DD-PBE0 run on Ba2BiAsO6 (R-3, No. 148), on the lattice of Ba2BiSbO6 finished: calculated band gap = 2.49 eV
r2SCAN shifted to the HSE06 gap with spin–orbit coupling run on K2BiSbS4 (P2/m, No. 10) finished: refractive index at long wavelengths = 2.88, electronic permittivity = 8.32, refractive index at 589 nm = 3.52, birefringence at long wavelengths = 0.317, birefringence at 589 nm = 0.700, onset of direct absorption at 1 per μm = 1.91 eV
r2SCAN+U run on La5Ti5O17 (Pnnm, No. 58) finished: electrons per atom (filled shells, O 2p) = 4.9, band centre from the Fermi level (filled shells, O 2p) = -5.42 eV
r2SCAN run on CoRu (Pmma, No. 51) finished: elastic constant (C11) = 495 GPa, elastic constant (C12) = 155 GPa, elastic constant (C13) = 126 GPa, elastic constant (C22) = 382 GPa, elastic constant (C23) = 185 GPa, elastic constant (C33) = 437 GPa
r2SCAN run on antiperovskite Mn3ZnN, neutral V_N center, N-rich finished: unrelaxed formation energy = 2.18 eV, change of net moment = 1.7 μB
HSE06 run on yttrium sesquitelluride (R-3m, No. 166), Ca_Y center finished: transition level above valence band (0/-1) = 0.05 eV, transition level below conduction band (0/-1) = 1.46 eV
r2SCAN+rVV10 run on YAu2Te3 (C2/m, No. 12) finished: nearest neighbours (Au–Te) = 2.67 Å, nearest neighbours (Y–Te) = 3.02 Å
r2SCAN run on Mg2Hf2Pt3 (R-3m, No. 166) finished: colour CIELAB (L*) = 81, colour CIELAB (a*) = -3, colour CIELAB (b*) = 18, colour CIELAB (C*) = 18
r2SCAN+rVV10 shifted to the HSE06 gap run on strontium arsenide (I-42d, No. 122) finished: calculated onset above band gap = 0.06 eV, onset of direct absorption at 10 per μm = 2.44 eV, direct absorption at 589 nm = 5.0 per μm, efficiency of an ideal solar cell 0.5 μm thick by direct absorption = 13.2 %
SevenNet-0 (machine-learned potential) run on CsLaPbF6 (P3, No. 143) finished: lowest optical phonon at the zone centre (negative if imaginary) = 22.17 cm⁻¹
r2SCAN+rVV10 run on Ba3SeS2 (Immm, No. 71) finished: shear modulus = 25.5 GPa, Young's modulus = 64.1 GPa, Poisson ratio = 0.26, density = 4.55 g/cm³, hydrostatic bulk modulus = 44.4 GPa, universal anisotropy index = 1.0
HSE06+BSE run on HfO2 (Pca21), -0.5% uniaxial strain along [100] finished: binding energy of the lowest direct exciton = 0.604 eV, energy of the lowest bright exciton = 5.729 eV, refractive index at 589 nm with excitons = 2.247; vs lab value: unstrained HfO2 (phase not stated): refractive index = 1.95 (infrared)
r2SCAN run on Y2Ir2Sn (Immm) finished: mean interband ε2 from 800 to 2500 nm = 25
r2SCAN run on MnPt5 (Cmmm, No. 65) finished: rms displacement at 298 K (Mn, a) = 0.070 Å, rms displacement at 298 K (Mn, b) = 0.073 Å, rms displacement at 298 K (Mn, c) = 0.074 Å, rms displacement at 298 K (Pt, a) = 0.065 Å, rms displacement at 298 K (Pt, b) = 0.064 Å, rms displacement at 298 K (Pt, c) = 0.064 Å
HSE06 run on In2Si2O7 (Fd-3m) finished: calculated widest gap near the Fermi level = 3.735 eV, calculated gap between filled and empty levels = 3.735 eV
r2SCAN with spin–orbit coupling run on AgMgGaTe3 (Cm, No. 8), holes (remark: The undoped crystal's own electrons and holes change the coefficient by 10 μV/K or more up to 10¹⁸ per cm³ at 600 K and up to 10¹⁹ at 900 K, and the second set's often at heavier doping and lower temperature too. Those values, of which some even have their sign reversed, hang on the gap, and on giving electrons and holes the same relaxation time. r2SCAN usually makes a gap too narrow. HSE06 gives these bands a gap of 0.97 eV) finished: Seebeck coefficient at 900 K (doping 1e+18 per cm³) = -54 μV/K, Seebeck coefficient at 900 K (doping 1e+19 per cm³) = 344 μV/K, Seebeck coefficient at 900 K (doping 1e+20 per cm³) = 247 μV/K, Seebeck coefficient at 900 K (doping 1e+21 per cm³) = 74 μV/K